DFT results

rhombohedral Ca2BN2Br [#166] was studied in MS-B86bl, where its calculated smallest valence-to-conduction band gap at the same k-point equals 3.567 eV.

orthorhombic BaSeS3 [#62] was studied in r2SCAN and r2SCAN+rVV10, where its static relative permittivity equals 11.0.

monoclinic ordered ScBr0.5Cl1.5 [#12] was studied in r2SCAN+rVV10, where its effective mass of holes in the b direction equals 2.1 m_e and its effective hole mass mh parallel to [101] equals 5.0 m_e.

Within r2SCAN, monoclinic Cs5UO6 [#12] is found to have a total magnetic moment per atom of 0.08 μB/atom.

hexagonal Na3Sr3AlAs4 [#186] was studied in r2SCAN+rVV10, where its NN Al–As separation equals 2.49 angstrom, its NN Na–As separation equals 2.92 angstrom and its NN Sr–As separation equals 3.18 angstrom.

Within HSE06, H at an interstitial site (H_i) in hexagonal GeO2 (remark: the host may rearrange around H_i(-1)) is found to have a total magnetic moment in charge state -1 of 0 Bohr magnetons.

A F atom occupying an O lattice site (F_O) in orthorhombic LaV2O6(IO3) [#57] (site 4d at 0.48 1.0 0.25, in equilibrium with the phases into which the crystal would decompose) was studied in r2SCAN with HSE06 band edges, where its E_form (EF at midgap) equals 0.84 eV.

Within r2SCAN+rVV10 shifted to the HSE06 gap, orthorhombic BaCu2SnSe4 [#23] is found to have a refractive index in the long-wavelength limit of 2.63, a high-frequency dielectric constant of 6.91, a 589 nm refractive index of 2.99, a static electronic birefringence of 0.194, a birefringence value (Δn) at λ = 589 nm of 0.334 and a direct absorption edge (α = 1 μm⁻¹) of 2.05 eV.

monoclinic K4Cr2O7 [#5] was studied in r2SCAN+U shifted to the HSE06 gap, where its calculated absorption threshold measured from the band-gap energy equals 0.00 eV, its direct absorption edge (α = 10 μm⁻¹) equals 2.44 eV, its direct optical absorption coefficient α at λ = 589 nm equals 0.00 per μm and its photovoltaic efficiency limit of a 0.5 μm film from direct optical transitions equals 10.8 %.

Within r2SCAN, a (101) slab of orthorhombic MnCoB [#62] is found to have a surface energy σ of 2.38 J/m².

monoclinic CsK2Na3Cl6 [#12] was studied in r2SCAN+rVV10, where its energy above the hull (EAH) equals 51 meV per atom, its cohesive energy Ec equals 3.33 eV atom⁻¹ and its density equals 2.49 g/cm3.

cubic ZrVRu2 [#225] was studied in AM05, where its density of states N(E) averaged over approximately EF ± 0.2 eV equals 1.212 states/eV per atom and its average Fermi velocity equals 2.419 10⁵ m/s.

Within r2SCAN, tetragonal Ca2NiCu3Sn4 [#115] is found to have a ρλ along the worst axis of 26.6 ×10⁻¹⁶ Ω m².

Zn4MnS5 [P3m1] was studied in r2SCAN, where its maximum phonon wavenumber equals 346 cm-1, its phonon band center equals 210 cm-1, its θD (from mean phonon frequency) equals 403 K, its largest phonon band gap equals 63 cm-1, its vibrational zero-point energy equals 39.1 meV per atom and its constant-volume specific heat capacity at 298 K equals 0.473 kJ/(kg K).

Within r2SCAN, tetragonal ordered Cu3Ta0.5Nb0.5S4 [#115] is found to have a largest linear electro-optic coefficient of 0.80 pm/V, a max. electro-optic FOM (n³r) of 11.7 pm/V and a maximum electro-optic figure of merit n³r/ε (ε along the field) of 1.87 pm/V.

Within r2SCAN+rVV10 shifted to the HSE06 gap, monoclinic Tl3YPu2Se6 [#12] is found to have a refractive index in the long-wavelength limit of 2.64, a high-frequency dielectric constant of 6.99, a 589 nm refractive index of 2.95, a static electronic birefringence of 0.037, a birefringence value (Δn) at λ = 589 nm of 0.185 and a direct absorption edge (α = 1 μm⁻¹) of 2.10 eV.

tetragonal HfFeIr2Co2Al2 [#115] was studied in PBEsol+DMFT, where its largest screened d-shell local moment in the paramagnetic phase equals 2.602 Bohr magnetons and its max. instantaneous d moment equals 2.797 Bohr magnetons.

Within r2SCAN, Ti4BiN [Cmcm] is found to have a ρλ along the worst axis of 50.9 ×10⁻¹⁶ Ω m².

orthorhombic Y5Fe2Se2 [#63] was studied in r2SCAN, where its Fe–Fe nearest-neighbor distance equals 2.32 angstrom, its NN Y–Fe separation equals 2.90 angstrom and its NN Y–Se separation equals 2.99 angstrom.

Within r2SCAN, BiAlO3 [R3m] is found to have a high-frequency dielectric constant of 5.31, an ε_ionic of 30.9, an index of refraction (n) of 2.30, a n_max − n_min of 0.076, a R (below Eg) of 0.156 and an electronic contribution to the polarizability of 7.90 Å³ per formula unit.

Within r2SCAN, cubic Fe5Si3 [#229] is found to have a magnetic polarization J of 0.56 T and a spin polarization P at the Fermi energy of 100 %. Experimentally, Fe5Si3 (P63/mcm) has a saturation magnetisation of 0.75 T.

orthorhombic Co2PtNiAlSi [#24] (-1% biaxial strain in the (100) plane) was studied in PET-OMAD-S (machine-learned potential), where its wavenumber of the lowest-lying optical phonon at the Brillouin zone centre (negative if imaginary) equals 85.07 cm-1.

Within r2SCAN, cubic Sc6Ni16Al7 [#225] is found to have an ε1 at 633 nm of -6.7 and an imaginary relative permittivity (2nk) at 633 nm of 17.

rhombohedral AgAl4 [#166] was studied in vdW-DF2, where its cell volume per atom equals 17.7 Å³ per atom.